Computed values

WC run on Zr2GaC (P63/mmc) finished: V/N = 16.6 Å3/atom
DFT (r2SCAN) run on Ca9Te2Se (C2/m, no. 12) finished: density = 2.474 g/cm³, average nearest-neighbour interatomic distance = 3.256 angstrom, length of lattice vector a = 7.231 angstrom, b-axis lattice constant = 12.52 angstrom, unit cell dimension c = 10.58 angstrom, conventional unit cell angle β = 103.2 degrees